{"compound": "Ti2VC3", "space_group": "I4/mmm", "method": "MACE-MPA-0 (machine-learned potential)", "unit cell volume (Z = 2) [Å³]": 117.4}
{"compound": "hexagonal Mg₃HgO₄", "space_group": "P6̄m2, No. 187", "method": "revPBE0", "unit cell volume [Å³]": 105.4, "number of formula units Z": 1, "volume per atom [Å³]": 13.18}
{"compound": "BaHgZn2", "space_group": "R3m", "method": "vdW-DF-cx", "unit cell volume (hexagonal axes) [Å³]": 304.9, "number of formula units Z": 3}
{"compound": "Ag2S", "space_group": "P43212", "method": "r²SCAN", "unit cell volume (12 atoms) [Å³]": 244.1}
{"compound": "tetragonal Ta₂Cu₃", "space_group": "I4/mmm, No. 139", "method": "r²SCAN", "unit cell volume (Z = 2) [Å³]": 141.7}
{"compound": "rhombohedral HfZrCN", "space_group": "R3m, No. 160", "method": "r²SCAN", "unit cell volume (hexagonal axes) [Å³]": 147.4, "number of atoms in the cell": 12}
{"compound": "cubic Ti₄Ni₃PtGe₄", "space_group": "P4̄3m, No. 215", "method": "r²SCAN+rVV10", "unit cell volume (12 atoms) [Å³]": 185.3}
{"compound": "triclinic Ba₂Fe₃O₈", "space_group": "P1̄, No. 2", "method": "r²SCAN+U", "unit cell volume [Å³]": 182.8, "number of atoms in the cell": 13}
{"compound": "tetragonal SrMnSi", "space_group": "P4/nmm, No. 129", "method": "r²SCAN+rVV10", "unit cell volume [Å³]": 153.2, "number of formula units Z": 2}
{"compound": "rhombohedral NdRhBr", "space_group": "R3̄m, No. 166", "method": "rev-vdW-DF2", "unit cell volume (hexagonal axes, Z = 6) [Å³]": 497.2}
{"compound": "CoFeSe4", "space_group": "P2/m", "method": "r²SCAN+rVV10", "unit cell volume (Z = 1) [Å³]": 111.4, "volume per atom [Å³]": 18.56}
{"compound": "tetragonal Ca₄Sb₂N", "space_group": "I4/mmm, No. 139", "method": "PET-OMAD-S (machine-learned potential)", "unit cell volume [Å³]": 355.0, "number of atoms in the cell": 14, "volume per atom [Å³]": 25.36}
{"compound": "LaGe", "space_group": "Pnma", "method": "r²SCAN", "unit cell volume (Z = 4) [Å³]": 216.0, "volume per atom [Å³]": 27.00}
{"compound": "orthorhombic Y₃Ag₄Sn₄", "space_group": "Immm, No. 71", "method": "r²SCAN", "unit cell volume [Å³]": 510.6, "number of atoms in the cell": 22}
{"compound": "Al3N2As", "space_group": "I-4m2", "method": "HSE", "unit cell volume (12 atoms) [Å³]": 163.3}
{"compound": "rhombohedral KNa₂AsBr₆", "space_group": "R3, No. 146", "method": "r²SCAN+rVV10", "unit cell volume (hexagonal axes) [Å³]": 922.5, "number of formula units Z": 3, "volume per atom [Å³]": 30.75}